formula & symmetry & system & theory & remark & result \\
\hline
K3NbF8 & P63mc & - & r²SCAN & - & mean Bader charge (K) 0.90 e; mean Bader charge (Nb) 3.15 e; mean Bader charge (F) -0.73 e \\
NbSe$_{2}$(0001) deposited on MoSi$_{2}$(110) & - & - & r2SCAN+rVV10 & - & work of separation 1.29 J/m²; shortest distance across 2.48 Å; contact potential 1.56 eV \\
Mo0.25W0.75Te2 on PtS2 & - & - & r2SCAN+rVV10 with HSE06 band edges & this method failed a lab check: barrier for holes & hole barrier from the lower sheet into the upper -1.954 eV \\
LaOF(001)/Ca$_{4}$Al$_{6}$O$_{13}$(100) heterostructure & - & - & r2SCAN+rVV10 with HSE06 band edges & - & valence offset (film less substrate) 1.31 eV; conduction offset (film less substrate) 2.11 eV \\
orthorhombic TaRhPt & Imm2 & - & r²SCAN & - & bulk modulus 263 GPa \\
orthorhombic TlPb$_{2}$InSe$_{4}$ & Cmmm & (010) surface plane & r²SCAN & - & surface energy 0.3 J/m2 \\
trigonal Hf$_{2}$Ni$_{12}$Si$_{7}$ & P-3 & - & r²SCAN & metallic, and in good metals electrons carry most of the heat & bulk over shear modulus 2.68; longitudinal sound speed 6.01 km/s; transverse sound speed 3.00 km/s; mean sound speed 3.36 km/s; Debye temperature 436 K; minimum lattice thermal conductivity 1.3 W/(m K) \\
Ta3V2W3 & Immm & - & r²SCAN & - & elastic constant (C44) 91.5 GPa; elastic constant (C55) 75.2 GPa; elastic constant (C66) 78.2 GPa \\
zinc-blende GaAs & F-43m & Be on Ga's site next to C on As's site & HSE06 & - & net spin moment (charge -2) 0 μB \\
orthorhombic C$_{10}$H$_{6}$O$_{4}$N$_{4}$ & Fmmm & - & r2SCAN+rVV10 & - & distance to the next valence band 0.25 eV \\
tetragonal Mo$_{2}$Si & I4/mcm & keeping the Ta$_{2}$Si lattice & SevenNet-l3i5 (machine-learned potential) & - & lowest optical phonon at the zone centre (negative if imaginary) 95.53 cm⁻¹ \\
MgCu4Bi & F-43m & - & r²SCAN & - & nearest neighbours (Cu–Cu) 2.51 Å; nearest neighbours (Cu–Bi) 2.97 Å; nearest neighbours (Mg–Cu) 2.97 Å \\
cubic PaRu$_{3}$ & Pm-3m & - & r²SCAN & - & electrons per atom (filled shells, Pa 6d) 3.1; band centre from the Fermi level (filled shells, Pa 6d) -3.04 eV; electrons per atom (filled shells, Pa 5f) 1.8; band centre from the Fermi level (filled shells, Pa 5f) -1.60 eV; electrons per atom (filled shells, Ru 4d) 7.1; band centre from the Fermi level (filled shells, Ru 4d) -2.29 eV \\
tetragonal AgCd$_{2}$AlTe$_{4}$ & I-42m & - & r2SCAN+rVV10 & - & bulk modulus 46 GPa \\
CaMg14MnO16 & P4/mmm & - & r2SCAN+U & - & electron density of states mass 0.36 m_e; effective density of conduction states at 300 K 5.5e+18 per cm³; distance to the next conduction band of its spin 1.18 eV; hole mass 3.5 m_e; hole density of states mass 6.8 m_e; effective density of valence states at 300 K 4.5e+20 per cm³ \\
tetragonal Ge$_{3}$Si & I-42d & neutral interstitial silicon (Si$_\text{i}$), 64-atom simulation cell & r²SCAN & - & largest shift of a host atom 0.097 Å \\
Ti4Ru3Ga & P4/mmm & - & r²SCAN & - & interband ε2 (3 eV) 26; interband ε2 (5 eV) 13 \\
rhombohedral Si$_{5}$CSn$_{4}$ & R3m & pressurized to 6 GPa & r²SCAN & - & volume 22 Å³/atom \\
monoclinic NaBS$_{2}$O$_{8}$ & P2/c & oxygen vacancy (V$_\text{O}$), 4g (0.33, 0.34, 0.81), in the defect's most favourable growth limit & r2SCAN with HSE06 band edges & further charges may be stable & formation energy with Fermi level at valence band top (charge +2) -2.58 eV; formation energy with Fermi level at valence band top (charge +1) -0.43 eV; formation energy with Fermi level at valence band top (charge 0) 1.51 eV \\
orthorhombic Pd$_{6}$Zn$_{5}$Sb & Cmmm & - & r²SCAN & - & colour CIELAB (L*) 76; colour CIELAB (a*) 6; colour CIELAB (b*) 3; colour CIELAB (C*) 7 \\
monoclinic Bi$_{3}$AsS$_{3}$ & P2$_{1}$/m & tin at the arsenic position (Sn$_\text{As}$), 1-in-4 replacement & r²SCAN & - & lattice constant a 8.390 Å; lattice constant b 4.144 Å; lattice constant c 11.67 Å; mean distance from the doped site to its 6 nearest neighbours 3.076 Å; change in volume per atom 1.331 % \\
WTi4 & C2/m & - & PBEsol & - & calculated band gap 0.0 eV \\
rhombohedral Ba$_{3}$WO$_{6}$ & R-3 & - & r²SCAN & - & bulk modulus 88 GPa \\
hexagonal Zr$_{2}$PtPdGa$_{2}$ & P-6m2 & (11-20) surface plane, 4.5 Å thick & optPBE-vdW & - & calculated band gap 0.0 eV \\
orthorhombic MnFe$_{2}$ & Fmmm & - & PBEsol & - & calculated band gap 0.0 eV \\
tetragonal LiCa$_{2}$Si$_{2}$ & P4/mbm & - & r²SCAN & - & shear modulus 29 GPa; Young's modulus 71 GPa \\
trigonal LiPbGaF$_{6}$ & P312 & - & r²SCAN & - & electrons per atom (filled shells, Pb 6s) 1.9; band centre from the valence band top (filled shells, Pb 6s) -4.14 eV; electrons per atom (filled shells, Pb 6p) 0.6; band centre from the valence band top (filled shells, Pb 6p) -3.39 eV; electrons per atom (filled shells, Ga 4s) 0.4; band centre from the valence band top (filled shells, Ga 4s) -6.00 eV \\
monoclinic Ra$_{2}$SrPuO$_{6}$ & P2$_{1}$/c & - & r²SCAN & - & hole mass (along b) 3.9 m_e; hole mass (along c) 8.7 m_e \\
monoclinic Hf$_{2}$Fe$_{3}$Ni$_{4}$ & C2/m & - & PET-OMat-S (machine-learned potential) & - & formation energy -0.4 eV/atom \\
MnCo2Sn3 & Cmmm & - & r²SCAN & - & plasma frequency 1.30 eV; rms Fermi velocity 1.94 ×10⁵ m/s; resistivity times mean free path 62.2 ×10⁻¹⁶ Ω m²; lowest plasma frequency 1.09 eV; highest plasma frequency 1.50 eV; resistivity times mean free path along best axis 49.5 ×10⁻¹⁶ Ω m² \\
trigonal TaSn$_{3}$SSe$_{7}$ & P3m1 & yttrium at the tantalum position (Y$_\text{Ta}$), 1-in-4 replacement & optB88-vdW & doubtful: it includes the strain energy of another functional's geometry & substitution energy -3.4 eV \\
monoclinic CdSbS$_{2}$Br & C2/m & - & r²SCAN & - & energy above hull 0.0 meV/atom; cohesive energy 2.81 eV/atom; density 4.97 g/cm³; formation energy with spin-orbit coupling -0.634 eV/atom \\